When CaCl2 in P-3m1 is calculated with LDA, the unit cell volume is 76.38 Å³, the number of formula units Z is 1 and the volume per atom is 25.46 Å³. When Nb2C in P-3m1 is calculated with PBEsol, the conventional cell volume (Z = 1) is 41.37 Å³. We ran PET-MAD-S 1.6 (machine-learned potential) on PbAu2P2 in Cmcm and found that its conventional cell volume is 423.0 Å³ and its number of atoms in the cell is 20. We ran rVV10 on FeCo3Se4S4 in C2/m and found that its unit-cell volume (24 atoms) is 419.6 Å³. When Cs2Nd2SeO6TeI4 in Pm is calculated with HSE06, the unit cell volume is 464.6 Å³ and the number of atoms in the cell is 16. We ran PBEsol on InGa4Sb5 in I-4m2 and found that its unit cell volume (20 atoms) is 594.3 Å³ and its volume per atom is 29.72 Å³. We ran HSE06+D3 on C2H4N2S2 in P21/c and found that its unit cell volume is 251.2 Å³, its number of formula units Z is 2 and its volume per atom is 12.56 Å³. We ran r2SCAN+D3(BJ) on In2TeSe in P63mc and found that its cell volume V is 262.6 Å³ and its number of formula units Z is 2. When HoRh2 in Fd-3m is calculated with r²SCAN, the unit cell volume is 415.2 Å³ and the number of atoms in the cell is 24. We ran r²SCAN on CdPbTeO6 in P-31c and found that its cell volume V is 230.2 Å³ and its number of atoms in the cell is 18. When Al2LaSi2 in P-3m1 is calculated with r²SCAN, the cell volume is 108.7 Å³, the number of formula units Z is 1 and the volume per atom is 21.73 Å³. We ran r2SCAN+U on NpCs4F10 in I4/m and found that its conventional cell volume (30 atoms) is 705.0 Å³. We ran Stillinger-Weber (force field) on Cd8Se4Te3S in R3m and found that its cell volume V (hexagonal axes) is 1419 Å³ and its number of formula units Z is 3. We ran PBEsol on Hg2SnSiAs4 in I-4 and found that its unit-cell volume is 414.6 Å³ and its number of formula units Z is 2. We ran r2SCAN+U on murdochite-type MnNi6O8 in Fm-3m and found that its unit cell volume is 579.0 Å³ and its number of formula units Z is 4. We ran LDA on Pb3SiCl2 in C2/m and found that its volume of the unit cell is 332.7 Å³ and its number of atoms in the cell is 12. When K2CdThTeS3 in Pm is calculated with PBEsol, the unit-cell volume (8 atoms) is 230.1 Å³. We ran SevenNet-l3i5 (machine-learned potential) on HgRh2Nb in I4/mmm (remark: doubtful: it relaxed to a cell whose proportions differ from the given one's by over 8%) and found that its volume of the unit cell is 132.2 Å³ and its number of formula units Z is 2. When A15 IrCr3 is calculated with MACE-MPA-0 (machine-learned potential), the cell volume V is 100.1 Å³, the number of formula units Z is 2 and the volume per atom is 12.51 Å³. We ran HSEsol on defect chalcopyrite In2ZnSe4 and found that its unit cell volume (14 atoms) is 371.4 Å³. When MgCd3S3Se in Pmm2 is calculated with PBEsol, the cell volume is 200.1 Å³ and the number of formula units Z is 1. When Al2MgSe4 in I-4 is calculated with r2SCAN+rVV10, the unit cell volume (Z = 2) is 351.7 Å³ and the volume per atom is 25.12 Å³. When ordered ZnS0.5Se0.5 in P-6m2 is calculated with PBEsol, the volume of the conventional unit cell (4 atoms) is 68.82 Å³ and the volume per atom is 17.20 Å³. We ran SevenNet-l3i5 (machine-learned potential) on AgRu2Ta in Fm-3m and found that its unit cell volume is 255.2 Å³ and its number of formula units Z is 4.